Computed values

## TaSiGe2 in P-4m2, no. 115
vdW-DF results
volume of the conventional unit cell: 101.4 Å³
number of atoms in the cell: 4
volume per atom: 25.35 Å³

## Hf2ZrGeO8 in Pmm2, no. 25
SevenNet-0 (machine-learned potential) results
cell volume (12 atoms): 134.3 Å³

## GaAlSb2 in P-4m2
r2SCAN+rVV10 results
volume of the conventional unit cell (4 atoms): 115.3 Å³

## Na6O2BrI in P4/mmm, no. 123
MACE-MPA-0 (machine-learned potential) results
unit cell volume: 210.7 Å³
number of formula units Z: 1